r2SCAN meta-GGA predicts that Sr₂RhSn₈ (space group P4/mmm) has a cell volume V of 289.1 Å³, a number of formula units Z of 1 and a volume per atom of 26.28 Å³.
DFT-LDA gives WSiC₂ (space group P-4m2) a unit cell volume (8 atoms) of 91.11 Å³.
r2SCAN meta-GGA predicts that SrPd (space group Cmcm) has a unit cell volume of 217.0 Å³ and a number of formula units Z of 4.
r2SCAN meta-GGA gives La₂Rh₂In (space group P4/mbm) a cell volume of 233.8 Å³ and a number of formula units Z of 2.
MS2 gives PrB₆ (space group Pm-3m) a unit cell volume (Z = 1) of 70.00 Å³.
r2SCAN meta-GGA predicts that TlCl3 (space group C2/m) has a cell volume V (Z = 4) of 475.4 Å³.
DFT (PBEsol) gives LaScNb2O8 (space group Cm) a conventional cell volume (24 atoms) of 317.3 Å³.
DFT (PBEsol) predicts that HfNiC₂ (space group P4/nmm) has a conventional cell volume of 79.03 Å³, a number of atoms in the cell of 8 and a volume per atom of 9.879 Å³.
r2SCAN meta-GGA predicts that Fe₉Co₂ (space group C2/m) has a unit cell volume (Z = 2) of 254.1 Å³.
DFT (PBEsol) predicts that Ta₄Mo (space group I4/m) has a unit cell volume (Z = 2) of 171.8 Å³.
optB86b-vdW gives BaIrSi (space group P4/nmm) a unit-cell volume (Z = 2) of 161.9 Å³ and a volume per atom of 26.98 Å³.
r2SCAN+U predicts that KCuO₂ (space group Cmcm) has a unit cell volume (16 atoms) of 276.2 Å³.
r2SCAN meta-GGA predicts that TiRh3Al2 (space group C2/m) has a volume of the conventional unit cell of 330.2 Å³ and a number of formula units Z of 4.
PET-MAD-S 1.6 (machine-learned potential) predicts that PdSe (space group R3m) has a conventional cell volume (hexagonal axes) of 350.4 Å³ and a number of formula units Z of 9.
rVV10 gives Zn3InAlS6 (space group R3m) a cell volume (hexagonal axes, 33 atoms) of 694.9 Å³.
DFT-LDA predicts that PtPdSi₂ (space group Pmn2₁) has a cell volume V (8 atoms) of 116.4 Å³.